Computed values

- In$_{3}$GaSn$_{2}$ (Cmmm, #65): DFT-r2SCAN reflectivity at 450 nm 83 %, reflectivity at 550 nm 83 %, reflectivity at 633 nm 82 %, reflectivity at 650 nm 82 %
- La6BiAs2Se3 (C2/m): r²SCAN+rVV10 reflectivity at 450 nm 28 %, reflectivity at 550 nm 29 %, reflectivity at 633 nm 23 %, reflectivity at 650 nm 22 %
- Ti$_{3}$MoB$_{4}$ (Pm, #6): DFT-r2SCAN reflectivity at 450 nm 48 %, reflectivity at 550 nm 50 %, reflectivity at 633 nm 52 %, reflectivity at 650 nm 52 %
- ZrTaGa (Fmmm, #69): DFT-r2SCAN reflectivity at 450 nm 51 %, reflectivity at 550 nm 50 %, reflectivity at 633 nm 53 %, reflectivity at 650 nm 53 %
- Ta$_{2}$Pt$_{9}$Zn (P4/mmm, #123): DFT-r2SCAN reflectivity at 450 nm 61 %, reflectivity at 550 nm 57 %, reflectivity at 633 nm 57 %, reflectivity at 650 nm 57 %
- YPd$_{2}$Zn (P6$_{3}$/mmc, #194): DFT-r2SCAN reflectivity at 450 nm 43 %, reflectivity at 550 nm 45 %, reflectivity at 633 nm 56 %, reflectivity at 650 nm 59 %
- LaPd$_{2}$Au$_{4}$ (I4/mmm, #139): DFT-r2SCAN reflectivity at 450 nm 47 %, reflectivity at 550 nm 50 %, reflectivity at 633 nm 56 %, reflectivity at 650 nm 58 %
- Fe2B3 (P63/mmc): DFT-r2SCAN reflectivity at 450 nm 45 %, reflectivity at 550 nm 49 %, reflectivity at 633 nm 51 %, reflectivity at 650 nm 49 %
- La$_{2}$Sc$_{2}$Pt$_{2}$O (I4/mmm, #139): DFT-r2SCAN reflectivity at 450 nm 36 %, reflectivity at 550 nm 54 %, reflectivity at 633 nm 51 %, reflectivity at 650 nm 50 %
- CaCuAg (P2$_{1}$/c, #14): DFT-r2SCAN reflectivity at 450 nm 56 %, reflectivity at 550 nm 67 %, reflectivity at 633 nm 69 %, reflectivity at 650 nm 70 %
- Pt2Cu (Pnma): DFT-r2SCAN reflectivity at 450 nm 64 %, reflectivity at 550 nm 69 %, reflectivity at 633 nm 72 %, reflectivity at 650 nm 73 %
- Mg$_{2}$CuSn (P2$_{1}$/m, #11): DFT-r2SCAN reflectivity at 450 nm 65 %, reflectivity at 550 nm 64 %, reflectivity at 633 nm 64 %, reflectivity at 650 nm 64 %
- Ca3Pt2Zn2P4 (P-3m1): DFT-r2SCAN reflectivity at 450 nm 29 %, reflectivity at 550 nm 26 %, reflectivity at 633 nm 47 %, reflectivity at 650 nm 48 %
- AgZn3 (Pmmn): DFT-r2SCAN reflectivity at 450 nm 72 %, reflectivity at 550 nm 65 %, reflectivity at 633 nm 60 %, reflectivity at 650 nm 59 %
- La$_{2}$Ni$_{3}$OsSi$_{4}$ (P$\bar{4}$m2, #115): DFT-r2SCAN reflectivity at 450 nm 47 %, reflectivity at 550 nm 49 %, reflectivity at 633 nm 49 %, reflectivity at 650 nm 49 %
- TiZn$_{2}$Sn (P4/mmm, #123): DFT-r2SCAN reflectivity at 450 nm 49 %, reflectivity at 550 nm 49 %, reflectivity at 633 nm 51 %, reflectivity at 650 nm 51 %
- TiAuIn (P6$_{3}$/mmc, #194): DFT-r2SCAN reflectivity at 450 nm 44 %, reflectivity at 550 nm 43 %, reflectivity at 633 nm 45 %, reflectivity at 650 nm 46 %
- VW$_{5}$Cr$_{4}$ (P4/mmm, #123): DFT-r2SCAN reflectivity at 450 nm 57 %, reflectivity at 550 nm 57 %, reflectivity at 633 nm 57 %, reflectivity at 650 nm 57 %
- Ni$_{8}$N (Fm$\bar{3}$m, #225): DFT-r2SCAN reflectivity at 450 nm 57 %, reflectivity at 550 nm 59 %, reflectivity at 633 nm 62 %, reflectivity at 650 nm 62 %
- Nb$_{2}$MnPd (P4/mmm, #123): DFT-r2SCAN reflectivity at 450 nm 58 %, reflectivity at 550 nm 60 %, reflectivity at 633 nm 63 %, reflectivity at 650 nm 64 %
- Sc6Sn2Si (P-62m): DFT-r2SCAN reflectivity at 450 nm 47 %, reflectivity at 550 nm 48 %, reflectivity at 633 nm 49 %, reflectivity at 650 nm 49 %
- Mg$_{2}$Au$_{3}$Ga (P$\bar{3}$m1, #164): DFT-r2SCAN reflectivity at 450 nm 82 %, reflectivity at 550 nm 82 %, reflectivity at 633 nm 79 %, reflectivity at 650 nm 78 %
- EuAuAs (P6$_{3}$/mmc, #194): DFT-r2SCAN reflectivity at 450 nm 46 %, reflectivity at 550 nm 46 %, reflectivity at 633 nm 43 %, reflectivity at 650 nm 42 %
- Rh$_{5}$Zn$_{6}$ (Immm, #71): DFT-r2SCAN reflectivity at 450 nm 51 %, reflectivity at 550 nm 57 %, reflectivity at 633 nm 58 %, reflectivity at 650 nm 59 %
- Y$_{3}$Se$_{4}$ (C2/m, #12): r²SCAN+rVV10 reflectivity at 450 nm 21 %, reflectivity at 550 nm 15 %, reflectivity at 633 nm 11 %, reflectivity at 650 nm 11 %
- YPt$_{2}$Cu$_{3}$ (Imm2, #44): DFT-r2SCAN reflectivity at 450 nm 55 %, reflectivity at 550 nm 59 %, reflectivity at 633 nm 59 %, reflectivity at 650 nm 58 %
- Y6GaP2S3 (C2/m): DFT-r2SCAN reflectivity at 450 nm 27 %, reflectivity at 550 nm 26 %, reflectivity at 633 nm 33 %, reflectivity at 650 nm 35 %
- BaSrPt$_{2}$ (Amm2, #38): DFT-r2SCAN reflectivity at 450 nm 45 %, reflectivity at 550 nm 42 %, reflectivity at 633 nm 42 %, reflectivity at 650 nm 43 %
- ZrRh$_{5}$Si (P4/mmm, #123): DFT-r2SCAN reflectivity at 450 nm 55 %, reflectivity at 550 nm 50 %, reflectivity at 633 nm 55 %, reflectivity at 650 nm 56 %
- Ba$_{2}$MgIn$_{3}$ (Fmmm, #69): DFT-r2SCAN reflectivity at 450 nm 50 %, reflectivity at 550 nm 48 %, reflectivity at 633 nm 53 %, reflectivity at 650 nm 54 %
- Cu$_{4}$In (I4/m, #87): DFT-r2SCAN reflectivity at 450 nm 52 %, reflectivity at 550 nm 43 %, reflectivity at 633 nm 91 %, reflectivity at 650 nm 93 %
- ZrNb2Ru5B2 (Cmmm): DFT-r2SCAN reflectivity at 450 nm 57 %, reflectivity at 550 nm 57 %, reflectivity at 633 nm 58 %, reflectivity at 650 nm 58 %